the Ba-Pd-Al compound Ba₂PdAl₂ (R3̄m, No. 166) was studied in r²SCAN, where its resistivity times mean free path along worst axis equals 50.4 ×10⁻¹⁶ Ω m².
Ta₇B₄C₄ (Immm, No. 71) was studied in r²SCAN, where its resistivity times mean free path along worst axis equals 62.6 ×10⁻¹⁶ Ω m².
Within r²SCAN, Na2MnInSe4 (P2/m) is found to have a resistivity times mean free path along worst axis of 153 ×10⁻¹⁶ Ω m² and a spin polarisation of current of 100 %.
the Ca-Y-Pd compound CaY₂Pd₂ (P4/mbm, No. 127) was studied in r²SCAN, where its resistivity times mean free path along worst axis equals 18.7 ×10⁻¹⁶ Ω m².
Within r²SCAN, calcium cobalt ruthenium boride (CaCoRu₂B₂) (Cmmm, No. 65) is found to have a resistivity times mean free path along worst axis of 22.0 ×10⁻¹⁶ Ω m².
Within r²SCAN, the La-Ru-Ir compound La₄RuIr₂ (C2/m, No. 12) is found to have a resistivity times mean free path along worst axis of 33.7 ×10⁻¹⁶ Ω m².
Within r²SCAN, scandium chromium indium carbide (Sc₄Cr₂In₃C₃) (C2/c, No. 15) is found to have a resistivity times mean free path along worst axis of 162 ×10⁻¹⁶ Ω m².
Sc3Sn (Pmmn) was studied in r²SCAN, where its resistivity times mean free path along worst axis equals 63.0 ×10⁻¹⁶ Ω m².
Within r²SCAN, the Ag-In-Ga compound Ag₆In₅Ga (Immm, No. 71) is found to have a resistivity times mean free path along worst axis of 11.9 ×10⁻¹⁶ Ω m².
Within r²SCAN, the Ti-Pd-Bi compound Ti₄PdBi (C2/m, No. 12) is found to have a resistivity times mean free path along worst axis of 24.2 ×10⁻¹⁶ Ω m² and a spin polarisation of current of -4 %.
MgCu2Zn2 (R-3m) was studied in r²SCAN, where its resistivity times mean free path along worst axis equals 12.0 ×10⁻¹⁶ Ω m².
Within r²SCAN, VNi15Ge4 (P4/mmm) is found to have a resistivity times mean free path along worst axis of 83.1 ×10⁻¹⁶ Ω m².
Within r²SCAN, YNi6Ga6 (Immm) is found to have a resistivity times mean free path along worst axis of 22.8 ×10⁻¹⁶ Ω m² and a spin polarisation of current of 6 %.
thallium nickel selenide (TlNi₂Se₂) (I4/mmm, No. 139) was studied in r²SCAN, where its resistivity times mean free path along worst axis equals 45.0 ×10⁻¹⁶ Ω m².
scandium molybdenum aluminum carbide (ScMo₂AlC₂) (P6₃/mmc, No. 194) was studied in r²SCAN, where its resistivity times mean free path along worst axis equals 25.7 ×10⁻¹⁶ Ω m².
Within r²SCAN, the Ca-Mg-Rh compound Ca₃Mg₉Rh₂ (Immm, No. 71) is found to have a resistivity times mean free path along worst axis of 19.8 ×10⁻¹⁶ Ω m².
Within r²SCAN, the Sc-Mg-Al compound Sc₄Mg₃Al (R3̄m, No. 166) is found to have a resistivity times mean free path along worst axis of 18.9 ×10⁻¹⁶ Ω m².
Within r²SCAN, the Sr-Au-Zn-Ga compound Sr₂Au₄ZnGa₃ (P4̄m2, No. 115) is found to have a resistivity times mean free path along worst axis of 21.5 ×10⁻¹⁶ Ω m².
copper zinc silicide (Cu₁₂Zn₃Si) (P4/mmm, No. 123) was studied in r²SCAN, where its resistivity times mean free path along worst axis equals 9.55 ×10⁻¹⁶ Ω m².
Within r²SCAN, TiNiP (P21/m) is found to have a resistivity times mean free path along worst axis of 29.7 ×10⁻¹⁶ Ω m².
Within r²SCAN, La2Ag4InSn3 (P-4m2) is found to have a resistivity times mean free path along worst axis of 36.1 ×10⁻¹⁶ Ω m².
Within r²SCAN, CoPt4Cu5 (P-1) is found to have a resistivity times mean free path along worst axis of 12.9 ×10⁻¹⁶ Ω m² and a spin polarisation of current of 49 %.
Within r²SCAN, the Ti-Mn-Pt compound TiMn₂Pt₉ (P4/mmm, No. 123) is found to have a resistivity times mean free path along worst axis of 13.0 ×10⁻¹⁶ Ω m² and a spin polarisation of current of 5 %.
Within r²SCAN, Ti₄GaGeN₂ (P6̄m2, No. 187) is found to have a resistivity times mean free path along worst axis of 20.9 ×10⁻¹⁶ Ω m².